formula & symmetry & method & result \\
\hline
CaCoSi2O6 & No. 15 & r2SCAN+U & unit cell volume 445.2 Å³; number of atoms in the cell 40; volume per atom 11.13 Å³ \\
GeSiC2 & No. 187 & rev-vdW-DF2 & volume of the conventional unit cell 60.23 Å³; number of formula units Z 1; volume per atom 15.06 Å³ \\
AuNbSe4 & No. 12 & r2SCAN+rVV10 & volume of the conventional unit cell 566.9 Å³; number of formula units Z 4 \\
MoRuAl & No. 107 & DFT (LDA) & cell volume V (Z = 2) 82.41 Å³ \\
InAl3P2As2 & I212121 & GFN1-xTB (tight binding) & conventional cell volume 720.6 Å³; number of formula units Z 4 \\
RbNa2BN2 & No. 139 & DFT (LDA) & volume of the conventional unit cell (12 atoms) 178.8 Å³ \\
RbPd2P2 & No. 65 & DFT (r2SCAN) & volume of the unit cell 228.2 Å³; number of formula units Z 2; volume per atom 22.82 Å³ \\
ZrMo2O8 & No. 31 & r2SCAN+rVV10 & unit cell volume (Z = 2) 393.8 Å³ \\
InGaO2 & P4mm & r2SCAN+rVV10 & volume of the unit cell (4 atoms) 62.46 Å³ \\
4H-SiC & - & Vashishta (force field) & unit cell volume 82.36 Å³; number of formula units Z 4; volume per atom 10.29 Å³ \\
Mg2PtO4 & No. 74 & DFT (r2SCAN) & cell volume 309.7 Å³; number of formula units Z 4 \\
ZrTaMo6 & No. 38 & hybrid DFT (HSE06) & cell volume 260.4 Å³; number of formula units Z 2 \\
Li3CuCl4 & No. 160 & DFT (PBEsol) & conventional cell volume (hexagonal axes) 470.3 Å³; number of atoms in the cell 24 \\
BaHg2Sb2 & No. 139 & DFT (PBEsol) & cell volume V (10 atoms) 299.1 Å³ \\
face-centered cubic Au & - & PBE+rVV10L & volume of the conventional unit cell 70.66 Å³; number of atoms in the cell 4 \\
BaCdCO3F2 & No. 176 & SevenNet-0 (machine-learned potential) & unit cell volume 225.7 Å³; number of atoms in the cell 16 \\
LiMgBeInTe4 & No. 82 & r2SCAN+rVV10 & conventional cell volume 477.0 Å³; number of formula units Z 2 \\
Ba2LaSbS6 & No. 225 & DFT (LDA) & volume of the conventional unit cell (Z = 4) 1061 Å³ \\
LaAu2O4 & No. 88 & DFT (PBEsol) & volume of the unit cell (28 atoms) 386.1 Å³ \\
Co24OsPt23 & No. 65 & DFT (r2SCAN) & conventional cell volume 1284 Å³; number of atoms in the cell 96; volume per atom 13.37 Å³ \\
VMoSi4 & No. 12 & SevenNet-0 (machine-learned potential) & unit cell volume 159.2 Å³; number of atoms in the cell 12 \\
Zr3InN & No. 221 & DFT (r2SCAN) & unit cell volume 91.72 Å³; number of atoms in the cell 5; volume per atom 18.34 Å³ \\
Ba2ZnWSe6 & Fm-3m & PET-MAD-S 1.6 (machine-learned potential) & unit-cell volume 1039 Å³; number of atoms in the cell 40 \\
Ta5W3 & No. 123 & PET-OMAD-S (machine-learned potential) & cell volume V (Z = 1) 134.7 Å³ \\
AgHg3Cl8 & No. 2 & r2SCAN+rVV10 & unit cell volume (12 atoms) 309.5 Å³ \\
In3Ga3NSb5 & No. 8 & PET-OMAD-S (machine-learned potential) & cell volume V 662.5 Å³; number of atoms in the cell 24; volume per atom 27.60 Å³ \\
ordered In0.5Sc0.5N & No. 156 & MACE-MPA-0 (machine-learned potential) & volume of the unit cell 60.92 Å³; number of atoms in the cell 4; volume per atom 15.23 Å³ \\
TaWMo2Ru2Pt2 & No. 65 & DFT (PBEsol) & cell volume V 238.0 Å³; number of formula units Z 2 \\
ordered Na0.5Li0.5S & No. 164 & MACE-MPA-0+D3(BJ) (machine-learned potential) & unit cell volume 295.2 Å³; number of atoms in the cell 16 \\
Hg2SiTe4 & No. 39 & PET-MAD-S 1.6 (machine-learned potential) & unit cell volume 926.3 Å³; number of formula units Z 4 \\
Ti2Zr2N3 & No. 12 & SOGGA & cell volume V 166.3 Å³; number of formula units Z 2 \\
Pt2Ni & P-3m1 & PET-OMat-S (machine-learned potential) & volume of the conventional unit cell (Z = 1) 42.69 Å³ \\